Calculated properties

CrHf8 (I4/mmm)
functional: PBEsol+DMFT
electronic specific heat coefficient Cel/T: 39.447 mJ/(mol K²)

Ir5Cr (Cmmm)
functional: PBEsol+DMFT
electronic specific heat coefficient Cel/T: 20.352 mJ/(mol K²)

SnNi4Zr (F-43m)
functional: PBEsol+DMFT
electronic specific heat coefficient Cel/T: 21.786 mJ/(mol K²)

CuNi2Co7 (P3m1), -3.6% axial strain in the [0001] direction
functional: PBEsol+DMFT
electronic specific heat coefficient Cel/T: 135.4 mJ/(mol K²)

NbZr2N3 (P-3m1)
functional: PBEsol+DMFT
electronic specific heat coefficient Cel/T: 5.436 mJ/(mol K²)

FeSc3C4 (Immm), (010) face, 8.6 Å thick film
functional: PBEsol+DMFT
electronic specific heat coefficient Cel/T: 28.088 mJ/(mol K²)

Fe2CuS3 (Pnma), (010) face, 9.6 Å thick film
functional: PBEsol+DMFT
electronic specific heat coefficient Cel/T: 17.130 mJ/(mol K²)

ZnNi4, film with its surfaces parallel to the (110) planes, ~12 Å slab cut parallel to the {210} planes of the cubic parent structure
functional: PBEsol+DMFT
electronic specific heat coefficient Cel/T: 64.35 mJ/(mol K²)

InRh2Ba (R-3m)
functional: PBEsol+DMFT
electronic specific heat coefficient Cel/T: 10.612 mJ/(mol K²)

SnV2HfS8 (P2/m), lattice parameters set to TiV2SnS8 values
functional: PBEsol+DMFT
electronic specific heat coefficient Cel/T: 46.92 mJ/(mol K²)

TiTlSe2 (C2/c)
functional: PBEsol+DMFT
electronic specific heat coefficient Cel/T: 23.852 mJ/(mol K²)

NiSr2O3I (P4/nmm)
functional: PBEsol+DMFT
electronic specific heat coefficient Cel/T: 28.490 mJ/(mol K²)